Calculated properties

Calculations on Ni(BF4)F (P-1, no. 2) with r²SCAN+U+rVV10 yield a unit cell volume of 159.0 Å³ and a number of formula units Z of 2.
Calculations on CdSe (cadmium selenide) (P4_2/mnm, no. 136) with B1WC yield a unit cell volume (Z = 4) of 235.6 Å³.
With HSE06, we obtain for TaNb2Au6Ga3 (Cmmm) a unit cell volume of 408.9 Å³ and a number of atoms in the cell of 24.
With SevenNet-0+D3(BJ) (machine-learned potential), we obtain for Al2BP3 (Imm2, no. 44) a unit cell volume of 204.0 Å³ and a number of atoms in the cell of 12.
Calculations on KLuMo2O8 (potassium lutetium double molybdate) (Pbcn, no. 60) with r2SCAN yield a unit cell volume (48 atoms) of 730.1 Å³.
With HSE06, we obtain for AuCdGa2 (Cmcm, no. 63) a unit cell volume (Z = 4) of 306.9 Å³.
Calculations on CsCuZnF6 (Cm, no. 8) with r²SCAN+U yield a unit cell volume (72 atoms) of 1079 Å³.
With r2SCAN, we obtain for Hf2Zr2PtCu (P4/mmm) a unit cell volume of 116.0 Å³ and a number of atoms in the cell of 6.
Calculations on Li3In2Se4F (P2_1, no. 4) with r2SCAN yield a unit cell volume of 928.0 Å³ and a number of formula units Z of 4.
Calculations on Sr6SnGeO2 (Imm2, no. 44) with PBEsol yield a unit cell volume (20 atoms) of 516.7 Å³.
Calculations on Sc4Pd4SnPb (P4/m) with PBEsol yield a unit cell volume of 187.6 Å³ and a number of atoms in the cell of 10.
With MACE-MPA-0 (machine-learned potential), we obtain for CoCu (C2/m, no. 12) a unit cell volume (Z = 4) of 91.66 Å³.